Calculated properties

Crystal  Space group  Theory  Remark  Result
hexagonal NbPdSi  No. 194  optB86b-vdW  -  unit cell volume (6 atoms) 91.22 Å³
orthorhombic NiAl (nickel monoaluminide)  No. 59  HSE  -  unit cell volume (Z = 2) 48.96 Å³; volume per atom 12.24 Å³
monoclinic ZnCd₃Ta₂N₆  No. 12  PET-OMAD-S (machine-learned potential)  -  unit cell volume 288.9 Å³; number of atoms in the cell 24; volume per atom 12.04 Å³
orthorhombic Al₄PAs₃  No. 38  GGA-PBEsol  -  unit cell volume 356.5 Å³; number of formula units Z 2
tetragonal Bi₂OSe₂  No. 129  rev-vdW-DF2  -  unit cell volume (10 atoms) 243.2 Å³
monoclinic Bi₇O₅F₁₁  No. 5  revTPSS  -  unit cell volume (46 atoms) 689.5 Å³; volume per atom 14.99 Å³
hexagonal TiSiC₂  No. 186  rev-vdW-DF2  -  unit cell volume 93.88 Å³; number of formula units Z 2; volume per atom 11.74 Å³
orthorhombic TiNiRuZn  No. 47  r²SCAN  -  unit cell volume (4 atoms) 52.00 Å³
Hg2ZnSe3  Imm2  MACE-MPA-0 (machine-learned potential)  -  unit cell volume 340.0 Å³; number of atoms in the cell 12
Cu6Zn6Al  I4/mmm  r²SCAN  -  unit cell volume 328.1 Å³; number of atoms in the cell 26; volume per atom 12.62 Å³
hexagonal NdMgGa  No. 189  r²SCAN  -  unit cell volume 218.0 Å³; number of atoms in the cell 9
trigonal PdAu₃Sn₆  No. 156  r²SCAN  -  unit cell volume (Z = 1) 236.5 Å³
tetragonal YBiO₄  No. 141  MACE-MPA-0 (machine-learned potential)  -  unit cell volume 389.4 Å³; number of formula units Z 4; volume per atom 16.22 Å³
hexagonal Mg₃HgTl₂  No. 194  r²SCAN  -  unit cell volume 283.0 Å³; number of atoms in the cell 12; volume per atom 23.58 Å³
orthorhombic LaPdIn₂  No. 63  r²SCAN  -  unit cell volume (Z = 4) 381.3 Å³; volume per atom 23.83 Å³
tetragonal Pt₂Pd₃Cu  No. 123  GGA-PBEsol  -  unit cell volume 84.96 Å³; number of formula units Z 1; volume per atom 14.16 Å³
monoclinic Li₃Ag₂AuGa₆O₁₂  No. 12  r²SCAN  -  unit cell volume (48 atoms) 497.8 Å³
trigonal Al₆As₅N  No. 157  PET-OMAD-S (machine-learned potential)  -  unit cell volume (Z = 1) 241.5 Å³
monoclinic Pb₂SnF₆  No. 8  r²SCAN  -  unit cell volume 315.0 Å³; number of formula units Z 2
triclinic NaCuHgSnSSe₃  No. 1  r²SCAN  -  unit cell volume (8 atoms) 211.8 Å³
tetragonal Mg₃LaSc₂  No. 123  GGA-PBEsol  -  unit cell volume (6 atoms) 149.2 Å³
hexagonal TaW₂VP₄  No. 187  r²SCAN  -  unit cell volume 115.8 Å³; number of atoms in the cell 8
tetragonal PbSn₄Se₅  No. 139  r²SCAN  -  unit cell volume 553.8 Å³; number of atoms in the cell 20
hexagonal SrAg₂  No. 191  r²SCAN  -  unit cell volume (Z = 1) 79.92 Å³; volume per atom 26.64 Å³
monoclinic Li₅Ni₂Fe₂O₁₀  No. 5  r²SCAN+U  -  unit cell volume 335.5 Å³; number of atoms in the cell 38
tetragonal CuLi₈  No. 139  r²SCAN  doubtful  unit cell volume 317.8 Å³; number of atoms in the cell 18
rhombohedral Cs₂AuH  No. 166  PET-MAD-S 1.6 (machine-learned potential)  -  unit cell volume (hexagonal axes, Z = 3) 472.6 Å³
monoclinic SbSO₃F  No. 11  LDA  -  unit cell volume (12 atoms) 185.1 Å³; volume per atom 15.42 Å³
tetragonal AgPbSeF  No. 129  CHGNet 0.3.0 (machine-learned potential)  -  unit cell volume (Z = 2) 167.9 Å³
rhombohedral RhGe₃P₃  No. 160  r²SCAN  -  unit cell volume (hexagonal axes, Z = 3) 384.1 Å³; volume per atom 18.29 Å³
tetragonal LiMg₂FeTe₄  No. 121  r²SCAN  -  unit cell volume (16 atoms) 510.7 Å³
hexagonal W₂MoN₃  No. 187  GGA-PBEsol  -  unit cell volume 60.37 Å³; number of atoms in the cell 6; volume per atom 10.06 Å³